r²SCAN+rVV10 gives a film of Pa-3 CuS2(100) on Cmc21 SrBi2Ta2O9(100) a shortest distance across of 2.19 Å.
r²SCAN+rVV10 gives a film of P63/mmc Zr(0001) on P-421m AgYTe2(100) a shortest distance across of 2.85 Å and an interface dipole of -0.94 eV.
r²SCAN+rVV10 predicts that Fm-3m Al(110) on Cmc21 HfGeTe4(010) has a shortest distance across of 2.57 Å and an interface dipole of -0.532 eV.
r²SCAN+rVV10 predicts that a film of Im-3m Na(110) on P63mc AlN(11-20) has a shortest distance across of 2.33 Å and an interface dipole of -0.507 eV.
r²SCAN+rVV10 gives a film of P63/mmc Co(10-10) on R-3m KTbS2(10-11) a shortest distance across of 2.23 Å and an interface dipole of 1.98 eV.
r²SCAN+rVV10 gives Fd-3m SrPd2(100) on Cmcm InVO4(011) a shortest distance across of 2.39 Å and an interface dipole of -2.72 eV.
r²SCAN+rVV10 gives I4/mcm CuAl2(211) on I-42d CuPN2(110) a shortest distance across of 1.84 Å and an interface dipole of -1.03 eV.
r²SCAN+rVV10 gives a film of Pm-3m TiRu(100) on P63mc AlN(10-10), coincidence cell 2 a shortest distance across of 2.12 Å and an interface dipole of -0.389 eV.
r²SCAN+rVV10 gives a film of Cmcm Pd3Te2(010) on P42/nmc ZrO2(001) a shortest distance across of 2.20 Å and an interface dipole of 0.174 eV.
r²SCAN+rVV10 gives a film of Pbcn W2C(010) on Pna21 BeSiN2(010) a shortest distance across of 1.86 Å and an interface dipole of 0.573 eV.
r²SCAN+rVV10 predicts that a film of Im-3m Ta(110) on R-3m Sr3V2O8(0001) has a shortest distance across of 1.93 Å and an interface dipole of 4.30 eV.
r²SCAN+rVV10 predicts that P63/mmc Ti3SiC2(0001) on Pnma Bi2S3(100) has a shortest distance across of 2.36 Å.
r²SCAN+rVV10 predicts that Pm-3m ScAl3(111) on Fm-3m CaF2(111) has a shortest distance across of 2.11 Å and an interface dipole of 1.36 eV.
r²SCAN+rVV10 predicts that I4/mmm TaNi2(110) on P63/mmc TlInS2(0001) has a shortest distance across of 2.64 Å and an interface dipole of 1.52 eV.
r²SCAN+rVV10 predicts that a film of Pm-3m LaSn3(110) on P63/mmc BN(0001), coincidence cell 2 has a shortest distance across of 3.51 Å and an interface dipole of 0.745 eV.
r²SCAN+rVV10 predicts that a film of Fm-3m Pt(111) on R-3c AlF3(0001) has a shortest distance across of 2.20 Å and an interface dipole of -2.26 eV.
r²SCAN+rVV10 gives a film of Fm-3m Ac(111) on R-3m RbLuSe2(0001) a shortest distance across of 4.40 Å and an interface dipole of 1.49 eV.
r²SCAN+rVV10 predicts that Pn-3m SiC2N4(111) on P63/mmc MoTe2(0001) has a shortest distance across of 2.67 Å.
r²SCAN+rVV10 predicts that a film of Pm-3n Mo3Si(111) on P63mc InN(10-10) has a shortest distance across of 1.92 Å and an interface dipole of -0.193 eV.
r²SCAN+rVV10 gives a film of Pm-3m RuAl(110) on Ia-3 Gd2O3(110) a shortest distance across of 1.84 Å and an interface dipole of 2.32 eV.
r²SCAN+rVV10 predicts that a film of P41212 SiO2(101) on R-3 BiI3(01-12) has a shortest distance across of 2.12 Å and an interface dipole of 2.16 eV.
r²SCAN+rVV10 predicts that a film of Fm-3m Pt(111) on F-43m ZnS(111)B, coincidence cell 4 has a shortest distance across of 2.38 Å.
r²SCAN+rVV10 predicts that a film of P-31m Ta2N(11-2-1) on F-43m LiAlSi(110) has a shortest distance across of 2.09 Å and an interface dipole of 0.43 eV.
r²SCAN+rVV10 predicts that P-3m1 Ta2C(01-11) on R-3m KBiS2(10-14) has a shortest distance across of 2.43 Å.
r²SCAN+rVV10 predicts that Imm2 Cu2GeTe3(010) on F-43m GaSb(110) has a shortest distance across of 2.53 Å and an interface dipole of -0.03 eV.
r²SCAN+rVV10 gives a film of P4/mmm PdHg(110) on Pnma Sb2Se3(100) a shortest distance across of 2.46 Å and an interface dipole of 0.05 eV.
r²SCAN+rVV10 gives a film of Pm-3m ScRh3(110) on Pnma Sn2S3(101) a shortest distance across of 2.22 Å and an interface dipole of 0.03 eV.
r²SCAN+rVV10 predicts that a film of Fm-3m TbAs(100) on P4/nmm BaZrN2(001) has a shortest distance across of 2.63 Å and an interface dipole of 3.12 eV.
r²SCAN+rVV10 gives a film of Pm-3m RuAl(100) on R-3m NaInS2(10-14) a shortest distance across of 2.24 Å and an interface dipole of 0.735 eV.
r²SCAN+rVV10 gives a film of Fm-3m ThN(110) on I-42d AgAlSe2(101) a shortest distance across of 2.25 Å and an interface dipole of -1.35 eV.
r²SCAN+rVV10 gives a film of P63/mcm Hf5Al3N(10-10) on R3m BaTiO3(11-20) a shortest distance across of 1.88 Å and an interface dipole of 1.11 eV.
r²SCAN+rVV10 gives a film of P63mc MoN(10-10) on I-43m Li3NbO4(100) a shortest distance across of 1.91 Å and an interface dipole of 1.54 eV.